[r2SCAN meta-GGA] GdRhTe [F4̄3m, no. 216]: electron DOS mass mde = 0.14 m₀, Nc at room temperature = 1.3e+18 per cm³, separation between the lowest conduction band and the next one of the same spin = 0.71 eV, absolute energy difference between the majority- and minority-spin conduction band edges = 0.34 eV, hole eff. mass = 0.26 m₀, density of states effective mass of holes = 0.50 m₀
[r2SCAN meta-GGA] RaSr₂F₆ [I4/mmm, no. 139]: electron DOS mass mde = 0.60 m₀, Nc at room temperature = 1.2e+19 per cm³, energy distance from the lowest conduction band to the next = 1.32 eV, hole eff. mass = 4.9 m₀, density of states effective mass of holes = 11 m₀, effective density of states in the valence band at room temperature = 9.1e+20 per cm³
[r2SCAN+rVV10] Fr₂KGaCl₆ [Fm3̄m, no. 225]: electron DOS mass mde = 0.57 m₀, Nc at room temperature = 1.1e+19 per cm³, energy distance from the lowest conduction band to the next = 2.13 eV, hole eff. mass = 3.4 m₀, density of states effective mass of holes = 11 m₀, effective density of states in the valence band at room temperature = 9.7e+20 per cm³
[r2SCAN meta-GGA] Sr3CuSb2O9 [C2/m]: electron DOS mass mde = 1.5 m₀, Nc at room temperature = 4.5e+19 per cm³, separation between the lowest conduction band and the next one of the same spin = 0.17 eV, hole eff. mass = 2.2 m₀, density of states effective mass of holes = 5.0 m₀, effective density of states in the valence band at room temperature = 2.8e+20 per cm³
[r2SCAN meta-GGA] marcasite-type OsP₂: electron DOS mass mde = 1.3 m₀, Nc at room temperature = 3.6e+19 per cm³, energy distance from the lowest conduction band to the next = 0.34 eV, hole eff. mass = 0.92 m₀, density of states effective mass of holes = 2.5 m₀, effective density of states in the valence band at room temperature = 1e+20 per cm³
[r2SCAN meta-GGA] LiYSiO4 [P21/c]: electron DOS mass mde = 0.63 m₀, Nc at room temperature = 1.2e+19 per cm³, energy distance from the lowest conduction band to the next = 0.48 eV, hole eff. mass = 2.9 m₀, density of states effective mass of holes = 3.0 m₀, effective density of states in the valence band at room temperature = 1.3e+20 per cm³
[r2SCAN+U] melilite-type Ba₂MnGe₂O₇: electron DOS mass mde = 0.43 m₀, Nc at room temperature = 7e+18 per cm³, separation between the lowest conduction band and the next one of the same spin = 1.84 eV, density of states effective mass of holes = 19 m₀, effective density of states in the valence band at room temperature = 2.1e+21 per cm³, VB1–VB2 splitting in the spin channel of the VBM = 0.45 eV
[r2SCAN+U+rVV10] RbBiVI₆ [P312, no. 149]: electron DOS mass mde = 2.4 m₀, Nc at room temperature = 9.1e+19 per cm³, separation between the lowest conduction band and the next one of the same spin = 0.01 eV, hole eff. mass = 13 m₀, density of states effective mass of holes = 12 m₀, effective density of states in the valence band at room temperature = 1e+21 per cm³
[r2SCAN+rVV10] Tl3ZnCl5 [I4/mcm]: electron DOS mass mde = 0.81 m₀, Nc at room temperature = 1.8e+19 per cm³, energy distance from the lowest conduction band to the next = 0.28 eV, hole eff. mass = 1.5 m₀, density of states effective mass of holes = 3.9 m₀, effective density of states in the valence band at room temperature = 1.9e+20 per cm³
[r2SCAN+rVV10] MoTe₂ [P6̄m2, no. 187]: electron DOS mass mde = 2.0 m₀, Nc at room temperature = 7.3e+19 per cm³, energy distance from the lowest conduction band to the next = 0.08 eV, hole eff. mass = 1.9 m₀, density of states effective mass of holes = 2.0 m₀, effective density of states in the valence band at room temperature = 7e+19 per cm³
[r2SCAN+U] CoF₂ [Pnma, no. 62]: electron DOS mass mde = 23 m₀, Nc at room temperature = 2.8e+21 per cm³, separation between the lowest conduction band and the next one of the same spin = 0.00 eV, hole eff. mass = 29 m₀, density of states effective mass of holes = 32 m₀, effective density of states in the valence band at room temperature = 4.5e+21 per cm³
[r2SCAN+rVV10] K₂LiAgCl₄ [Imma, no. 74]: electron DOS mass mde = 0.43 m₀, Nc at room temperature = 7.1e+18 per cm³, energy distance from the lowest conduction band to the next = 1.49 eV, hole eff. mass = 3.9 m₀, density of states effective mass of holes = 5.5 m₀, effective density of states in the valence band at room temperature = 3.2e+20 per cm³
[r2SCAN+rVV10] La₂GeTe [R3m, no. 160]: electron DOS mass mde = 0.66 m₀, Nc at room temperature = 1.3e+19 per cm³, energy distance from the lowest conduction band to the next = 1.86 eV, hole eff. mass = 0.34 m₀, density of states effective mass of holes = 1.3 m₀, effective density of states in the valence band at room temperature = 3.7e+19 per cm³
[r2SCAN+U] La₂NiRuO₆ [R3̄, no. 148]: electron DOS mass mde = 2.4 m₀, Nc at room temperature = 9.2e+19 per cm³, separation between the lowest conduction band and the next one of the same spin = 0.24 eV, absolute energy difference between the majority- and minority-spin conduction band edges = 1.29 eV, hole eff. mass = 7.7 m₀, density of states effective mass of holes = 9.7 m₀
[r2SCAN meta-GGA] Ca3Ti2O7 [Pbcn]: electron DOS mass mde = 2.0 m₀, Nc at room temperature = 7.2e+19 per cm³, energy distance from the lowest conduction band to the next = 0.00 eV, hole eff. mass = 6.9 m₀, density of states effective mass of holes = 11 m₀, effective density of states in the valence band at room temperature = 9.3e+20 per cm³
[r2SCAN+U] Mn(VO)₂(PO₄)₂·4H₂O [I4/m, no. 87]: electron DOS mass mde = 15 m₀, Nc at room temperature = 1.5e+21 per cm³, separation between the lowest conduction band and the next one of the same spin = 0.00 eV, hole eff. mass = 40 m₀, density of states effective mass of holes = 17 m₀, effective density of states in the valence band at room temperature = 1.8e+21 per cm³
[r2SCAN meta-GGA] Na₂Sc₂TiS₆ [C2/m, no. 12]: electron DOS mass mde = 3.3 m₀, Nc at room temperature = 1.5e+20 per cm³, energy distance from the lowest conduction band to the next = 0.06 eV, hole eff. mass = 0.61 m₀, density of states effective mass of holes = 1.4 m₀, effective density of states in the valence band at room temperature = 4e+19 per cm³
[r2SCAN+rVV10] Rb₃PuCl₆ [P2₁/c, no. 14]: electron DOS mass mde = 24 m₀, Nc at room temperature = 2.9e+21 per cm³, separation between the lowest conduction band and the next one of the same spin = 0.00 eV, absolute energy difference between the majority- and minority-spin conduction band edges = 1.63 eV, density of states effective mass of holes = 23 m₀, effective density of states in the valence band at room temperature = 2.8e+21 per cm³
[r2SCAN+rVV10] La₂CBr₂ [R3̄m, no. 166]: electron DOS mass mde = 3.7 m₀, Nc at room temperature = 1.8e+20 per cm³, energy distance from the lowest conduction band to the next = 1.99 eV, hole eff. mass = 2.3 m₀, density of states effective mass of holes = 6.5 m₀, effective density of states in the valence band at room temperature = 4.2e+20 per cm³
[r2SCAN meta-GGA] Cs₃Ba(AsO₄)₂ [C2/m, no. 12]: electron DOS mass mde = 5.2 m₀, Nc at room temperature = 2.9e+20 per cm³, separation between the lowest conduction band and the next one of the same spin = 3.77 eV, absolute energy difference between the majority- and minority-spin conduction band edges = 3.54 eV, hole eff. mass = 13 m₀, density of states effective mass of holes = 11 m₀
[r2SCAN meta-GGA] LiAg₂(BF₄)F₂ [P1, no. 1]: electron DOS mass mde = 0.81 m₀, Nc at room temperature = 1.8e+19 per cm³, energy distance from the lowest conduction band to the next = 4.69 eV, hole eff. mass = 4.6 m₀, density of states effective mass of holes = 7.1 m₀, effective density of states in the valence band at room temperature = 4.7e+20 per cm³
[r2SCAN meta-GGA] Tl₂Ba(CO₃)₂ [R3̄m, no. 166]: electron DOS mass mde = 0.78 m₀, Nc at room temperature = 1.7e+19 per cm³, energy distance from the lowest conduction band to the next = 1.18 eV, hole eff. mass = 4.0 m₀, density of states effective mass of holes = 5.0 m₀, effective density of states in the valence band at room temperature = 2.8e+20 per cm³
[r2SCAN+U] MnFeTi(PO4)3 [R3c]: electron DOS mass mde = 14 m₀, Nc at room temperature = 1.3e+21 per cm³, separation between the lowest conduction band and the next one of the same spin = 0.06 eV, hole eff. mass = 4.8 m₀, density of states effective mass of holes = 10 m₀, effective density of states in the valence band at room temperature = 8e+20 per cm³
[r2SCAN+rVV10] InSnCl3 [R3c]: electron DOS mass mde = 3.4 m₀, Nc at room temperature = 1.6e+20 per cm³, energy distance from the lowest conduction band to the next = 0.00 eV, hole eff. mass = 4.2 m₀, density of states effective mass of holes = 12 m₀, effective density of states in the valence band at room temperature = 1.1e+21 per cm³
[r2SCAN meta-GGA] PtCrPaO₆ [P3̄1c, no. 163]: electron DOS mass mde = 6.2 m₀, Nc at room temperature = 3.9e+20 per cm³, separation between the lowest conduction band and the next one of the same spin = 0.11 eV, hole eff. mass = 16 m₀, density of states effective mass of holes = 19 m₀, effective density of states in the valence band at room temperature = 2.1e+21 per cm³
[r2SCAN meta-GGA] Na₃Mg₂F₇ [I4/mmm, no. 139]: electron DOS mass mde = 0.57 m₀, Nc at room temperature = 1.1e+19 per cm³, energy distance from the lowest conduction band to the next = 1.47 eV, hole eff. mass = 6.6 m₀, density of states effective mass of holes = 8.4 m₀, effective density of states in the valence band at room temperature = 6.2e+20 per cm³
[r2SCAN+rVV10] C₁₂H₁₉Cl₂N₃OPd [P1̄, no. 2]: electron DOS mass mde = 3.3 m₀, Nc at room temperature = 1.5e+20 per cm³, energy distance from the lowest conduction band to the next = 0.07 eV, hole eff. mass = 47 m₀, density of states effective mass of holes = 18 m₀, effective density of states in the valence band at room temperature = 1.9e+21 per cm³
[r2SCAN+rVV10] BaAg₂GeTe₃S [P1, no. 1]: electron DOS mass mde = 0.50 m₀, Nc at room temperature = 8.9e+18 per cm³, energy distance from the lowest conduction band to the next = 2.05 eV, hole eff. mass = 0.55 m₀, density of states effective mass of holes = 0.77 m₀, effective density of states in the valence band at room temperature = 1.7e+19 per cm³
[r2SCAN meta-GGA] PbAl₂O₅ [Cmcm, no. 63]: electron DOS mass mde = 0.40 m₀, Nc at room temperature = 6.4e+18 per cm³, energy distance from the lowest conduction band to the next = 1.21 eV, hole eff. mass = 1.8 m₀, density of states effective mass of holes = 7.4 m₀, effective density of states in the valence band at room temperature = 5.1e+20 per cm³
[r2SCAN meta-GGA] K4V(CN)6 [P21/c]: electron DOS mass mde = 1.5 m₀, Nc at room temperature = 4.6e+19 per cm³, separation between the lowest conduction band and the next one of the same spin = 0.05 eV, absolute energy difference between the majority- and minority-spin conduction band edges = 0.08 eV, density of states effective mass of holes = 22 m₀, effective density of states in the valence band at room temperature = 2.6e+21 per cm³
[r2SCAN+U] SrNi2TeO6 [R3]: electron DOS mass mde = 0.38 m₀, Nc at room temperature = 6e+18 per cm³, separation between the lowest conduction band and the next one of the same spin = 1.04 eV, absolute energy difference between the majority- and minority-spin conduction band edges = 0.01 eV, hole eff. mass = 11 m₀, density of states effective mass of holes = 12 m₀
[r2SCAN meta-GGA] CaBi2O3(TeO3) [R3]: electron DOS mass mde = 4.3 m₀, Nc at room temperature = 2.2e+20 per cm³, energy distance from the lowest conduction band to the next = 0.47 eV, hole eff. mass = 1.2 m₀, density of states effective mass of holes = 1.3 m₀, effective density of states in the valence band at room temperature = 3.8e+19 per cm³